DFT results

Compound; Space group; Functional; Remark; Onset of direct absorption at 1 per μm [eV]; Calculated onset above band gap [eV]; Onset of direct absorption at 10 per μm [eV]; Direct absorption at 589 nm [per μm]; Efficiency of an ideal solar cell 0.5 μm thick by direct absorption [%]
Rb₂HfO₄H₂; #12; r²SCAN shifted to the HSE06 gap; -; 5.85; 0.36; 6.36; 0.00; 0.0
NpPS₄; #142; r²SCAN shifted to the HSE06 gap; -; 2.98; 0.06; 3.17; 0.00; 4.7
ThTlLiCl₆; #163; r²SCAN+rVV10 shifted to the HSE06 gap; -; 5.62; 0.41; 5.87; 0.00; 0.0
KTlTcF6; P-31c; r²SCAN shifted to the HSE06 gap; -; 4.37; 0.07; 6.04; 0.00; 0.0
AgMoO₆P; #14; r²SCAN shifted to the HSE06 gap; -; 3.41; 0.06; 3.66; 0.00; 1.7
C8H11Cl2NPtSe; P-1; r²SCAN+rVV10 shifted to the HSE06 gap; -; 3.94; 0.13; 4.55; 0.00; 0.1
KTaB2O6; Pmn21; r²SCAN shifted to the HSE06 gap; -; 5.91; 0.62; 6.21; 0.00; 0.0
C21H12; R3c; r²SCAN+rVV10 shifted to the HSE06 gap; -; 3.61; 0.01; 4.10; 0.00; 0.8
Bi₂AgCsO₄; #12; r²SCAN+rVV10 shifted to the HSE06 gap; -; 3.23; 0.27; 4.13; 0.00; 2.4
Ta2O5; C2/m; r²SCAN shifted to the HSE06 gap; -; 4.91; 0.20; 5.28; 0.00; 0.0
ErHoO₂S; #156; r²SCAN shifted to the HSE06 gap; 4f levels left out; 4.80; 0.66; 5.59; 0.00; 0.0